r2SCAN predicts that a Cu dopant on a Mg site (Cu_Mg) (site 1 of 2) in β-MgMoO4 (site fraction 1/4) has a ΔE_sub of 5.32 eV.